{"formula": "Fe2Al3Si", "sg": "Fd-3m", "xc": "r²SCAN", "E(lowest non-altermagnetic order) − E(lowest altermagnetic order) [meV per magnetic atom]": -25.4}